At the r2SCAN meta-GGA level, In3Nb12Ti (Pmmm) shows a plasma frequency of 2.81 eV, a rms Fermi velocity of 2.14 ×10⁵ m/s, a resistivity times mean free path of 15.0 ×10⁻¹⁶ Ω m², a lowest plasma frequency of 2.73 eV, a highest plasma frequency of 2.87 eV and a resistivity times mean free path along best axis of 14.6 ×10⁻¹⁶ Ω m².

According to r2SCAN+rVV10 with HSE06 band edges, an Ag-on-Cd antisite defect (AgCd) in AgCdInSe3 (Cm) (Δμ at the growth limit of lowest defect ΔHf) has a formation energy with Fermi level at valence band top (charge +1) of 0.62 eV, a formation energy with Fermi level at valence band top (charge 0) of 0.50 eV and a formation energy with Fermi level at valence band top (charge -1) of 0.73 eV.

According to PET-MAD-S 1.6 (machine-learned potential), AuGa2La (R-3m) has a lowest optical phonon at the zone centre (negative if imaginary) of 74.95 cm⁻¹.

At the MACE-MPA-0 (machine-learned potential) level, Rb6Cl2IBr3 (C2) shows a bulk modulus of 12 GPa.

At the r2SCAN+rVV10 level, La6AsSe2S3 (C2/m) shows an absorption of a small sphere in water (400 to 700 nm) of 22 μm²/μm³ and an absorption of a small sphere in water (700 to 1350 nm) of 26 μm²/μm³.

At the r2SCAN+U level, CoF6Ru (R-3) shows a mean on site force constant (Co) of 194 N/m, a mean on site force constant (Ru) of 687 N/m and a mean on site force constant (F) of 140 N/m.

At the r2SCAN meta-GGA level, Fe3CoSi4 (P21) shows a formation energy of -0.33 eV/atom.

At the r2SCAN+U level, CrFeMgO4 (Imma) shows a mean Bader basin volume (Mg) of 5.3 Å³, a mean Bader basin volume (Fe) of 7.5 Å³, a mean Bader basin volume (Cr) of 7.6 Å³ and a mean Bader basin volume (O) of 13.5 Å³.

According to r2SCAN meta-GGA, the (121) facet of perovskite GdO3Sc (top layer O, then 2 O, O and O, from the bulk band edges) has a surface ionization energy of 6.70 eV.

At the HSE06 hybrid DFT level, leningradite Cl2Cu3O8PbV2 shows a calculated least direct gap of 2.79 eV and a calculated band gap with spin-orbit coupling of 2.75 eV.

According to r2SCAN shifted to the HSE06 gap, Sr2Sb2O2Se3 (C2/m) has a calculated onset above band gap of 0.12 eV, an onset of direct absorption at 10 per μm of 2.01 eV and an efficiency of an ideal solar cell 0.5 μm thick by direct absorption of 28.4 %.

According to r2SCAN meta-GGA, Rh2SnY (Fm-3m) has a states at Fermi level with spin-orbit coupling of 0.52 per eV per atom.